Simulation summary

crystal	symmetry	case	theory	result
Ca4YAg5	P4/mmm	-	r²SCAN	(ρλ)_max (worst transport axis) 13.5 ×10⁻¹⁶ Ω m²
CsRbK2I4	P2/m	-	HSE	softest optical mode frequency at q = 0 (negative if unstable) 26.12 cm^-1
Ni5Pd2Pt2	C2/m	-	r²SCAN	Ni 3d orbital occupancy per atom 8.7; occupied Ni 3d band center relative to the Fermi level -2.15 eV; Pd 4d orbital occupancy per atom 9.3; occupied Pd 4d band center relative to the Fermi level -3.32 eV; Pt 5d orbital occupancy per atom 9.1; occupied Pt 5d band center relative to the Fermi level -3.54 eV
WSTe	Imm2	nanosheet, 1L nanosheet	r2SCAN+D3(BJ)	cleavage energy Ecl 0.47 J/m^2
SrBePF	P4/nmm	-	r²SCAN	zz component of the Sr electric-field-gradient tensor in its principal axis system -1.01 ×10²¹ V/m²; electric field gradient asymmetry η at the strontium nucleus 0.00; Sr NQCC (absolute value) 7.42 MHz; highest zero-field quadrupole resonance frequency of the Sr nuclei 1.24 MHz; zz component of the Be electric-field-gradient tensor in its principal axis system 0.018 ×10²¹ V/m²; electric field gradient asymmetry η at the beryllium nucleus 0.00
K2NaCaBr5	Cmc21	-	r2SCAN+rVV10 shifted to the HSE06 gap	long-wavelength limit of the optical refractive index n∞ 1.69; ion-clamped dielectric constant 2.84; RI at 589 nm 1.71; double refraction at long wavelengths 0.013; birefringence at a wavelength of 589 nm 0.014; Abbe number (νd) 36
ScRh2PtB	P4/mmm	-	WC	ΔHf -0.82 eV atom⁻¹
Sb2O2(CO3)	Cm	-	r2SCAN+rVV10	energy above the convex hull 57 meV atom⁻¹; cohesive energy Ec 4.82 eV atom⁻¹; density ρ 4.94 g cm⁻³; DFT+SOC formation energy -1.372 eV atom⁻¹